1. NiUSb2 (#129): r2SCAN ε1 at 633 nm -2.7, imaginary part of the dielectric constant at a wavelength of 633 nm 15
2. Au2Ag3Sr8 (#65): r2SCAN ε1 at 633 nm -9.0, imaginary part of the dielectric constant at a wavelength of 633 nm 6.6
3. Hf4RhZn (P4/mmm): r2SCAN ε1 at 633 nm 7.5, imaginary part of the dielectric constant at a wavelength of 633 nm 21
4. PdMg4Y (#51): r2SCAN ε1 at 633 nm -13, imaginary part of the dielectric constant at a wavelength of 633 nm 19
5. AlFeCu2 (#123): r2SCAN ε1 at 633 nm -14, imaginary part of the dielectric constant at a wavelength of 633 nm 31
6. In3AgLa3Ge2 (#189): r2SCAN ε1 at 633 nm 0.75, imaginary part of the dielectric constant at a wavelength of 633 nm 24
7. KFrTe4 (#123): r²SCAN+rVV10 ε1 at 633 nm -8.6, imaginary part of the dielectric constant at a wavelength of 633 nm 0.82
8. AlZn2Au5 (#55): r2SCAN ε1 at 633 nm -17, imaginary part of the dielectric constant at a wavelength of 633 nm 18
9. CaCu3Ga4 (P4/mmm): r2SCAN ε1 at 633 nm -13, imaginary part of the dielectric constant at a wavelength of 633 nm 16
10. Ga4CuSr (#63): r2SCAN ε1 at 633 nm -21, imaginary part of the dielectric constant at a wavelength of 633 nm 26
11. AlLa2Ge2 (#12): r2SCAN ε1 at 633 nm 5.9, imaginary part of the dielectric constant at a wavelength of 633 nm 19
12. NbNiRh (Amm2): r2SCAN ε1 at 633 nm 10, imaginary part of the dielectric constant at a wavelength of 633 nm 32